First-principles data

With DFT (r2SCAN), we obtain for La$_9$YMg$_2$ (P4/mmm, tetragonal) a d ln M/d ln V of 4.35 and a B of 27.0 GPa.
With r2SCAN+U, we obtain for a randomly substituted solid solution of (V$_x$Fe$_{1-x}$)$_2$O$_3$ (x = 0.875) (C2/c, monoclinic) a formation energy of -2.41 eV atom⁻¹.
Calculations on MnPd$_4$Au$_4$ (I4/mmm, tetragonal) with DFT (r2SCAN) yield a Mn 3d partial density of states at the Fermi level per eV per Mn atom of 0.13, a Pd 4d partial density of states at the Fermi level per eV per Pd atom of 0.34 and an Au 5d partial density of states at the Fermi level per eV per Au atom of 0.095.
Calculations on a small electron polaron in HfI$_4$ (C2/c, monoclinic) with r2SCAN+rVV10 yield a polaron stabilization energy of 0.15 eV, an E$_c$ − E$_t$ of 0.62 eV and a structural distortion energy ΔE$_{dist}$ of 0.47 eV.
Calculations on BaMgPt2Sn (I-4m2) with DFT (r2SCAN) yield an electronic density of states at the Fermi level N(E$_F$) of 0.50 per eV per atom.
Calculations on TiNbNi2Zn2 (P-3m1) with SevenNet-l3i5 (machine-learned potential) yield a V/N of 14.0 Å³ per atom.
With DFT (r2SCAN), we obtain for SrCa2Zn (Pnma) an average QTAIM charge of Sr of 1.07 e, an average QTAIM charge of Ca of 0.86 e and an average QTAIM charge of Zn of -2.79 e.
With r2SCAN+U, we obtain for AgMn$_2$Cl$_6$ (P-31m, trigonal) an unscreened Drude plasma energy of 1.46 eV, a lowest bare plasma energy over all polarisations of 1.38 eV, a position of the lowest plasmon resonance of 1.24 eV, a width of the transparent region above the plasmon frequency of 0.00 eV, an α$_s$ (opaque sample) of 82 % and a luminous transmittance of a 10 nm thick film of 91 %.
With r2SCAN shifted to the HSE06 gap, we obtain for K$_3$VO$_3$S (P2$_1$/m, monoclinic) a direct absorption edge (α = 1 μm⁻¹) of 4.40 eV, a calculated onset–gap separation (E$_{onset}$ − E$_{gap}$) of 0.06 eV, a direct absorption edge (α = 10 μm⁻¹) of 4.45 eV, a direct absorption coefficient at 589 nm of 0.00 per μm and a maximum theoretical PV efficiency for a 0.5-micrometer-thick absorber (direct absorption only) of 0.0 %.
Calculations on InAsS$_3$ (C2/m, monoclinic) (lattice fixed to that of InSbS$_3$) with PET-OMAD-S+D3(BJ) (machine-learned potential) yield a frequency of the lowest Γ-point optical mode (negative values denote imaginary frequencies) of -85.36 1/cm.
With r2SCAN + spin-orbit coupling, we obtain for electrons in KLaSi(CN2)4 (P21212) a S at carrier concentration 1e+18 cm⁻³ and T = 900 K of -798 μV K⁻¹, a S at carrier concentration 1e+19 cm⁻³ and T = 900 K of -600 μV K⁻¹, a S at carrier concentration 1e+20 cm⁻³ and T = 900 K of -401 μV K⁻¹ and a S at carrier concentration 1e+21 cm⁻³ and T = 900 K of -201 μV K⁻¹.
Calculations on Mg$_3$HgS$_2$Br$_4$ (C2/m, monoclinic) with hybrid DFT (HSE06) yield a calculated minimum direct energy gap of 4.34 eV, a ρ$_{calc}$ of 3.93 g/cm³ and a ΔE vs. competing phases of -7 meV/atom.
With DFT (r2SCAN), we obtain for Nd$_2$GeO$_5$ (P2$_1$/c, monoclinic) a V/N of 14.5 Å³ per atom.
Calculations on an As vacancy defect in CuAu-I ordered InGaAs$_2$ (P-4m2, tetragonal) (growth conditions most conducive to defect formation) with r2SCAN+rVV10 with HSE06 band edges yield an E$_{form}$ at the VBM (q = +3) of 2.17 eV, an E$_{form}$ at the VBM (q = +2) of 1.99 eV, an E$_{form}$ at the VBM (q = +1) of 1.38 eV, an E$_{form}$ at the VBM (q = 0) of 2.08 eV and an E$_{form}$ at the VBM (q = -1) of 2.89 eV.
With r2SCAN+rVV10, we obtain for a neutral S vacancy defect in Sb$_4$Se$_3$S$_3$ (P2$_1$/m, monoclinic) (Wyckoff position 2e at (0.38, 0.25, 0.05), S-rich limit) an unrelaxed defect formation energy of 1.94 eV and a net magnetic moment change Δμ of 0.0 μ_B.
With DFT (r2SCAN), we obtain for amorphous Zr0.7Ca0.3O1.7 on Si3Ge (remark: a learned potential made the glass; this method failed its lab check) a volumetric mass density of the gate dielectric of 4.410 g/cm³ and an optical permittivity of the dielectric of 3.891.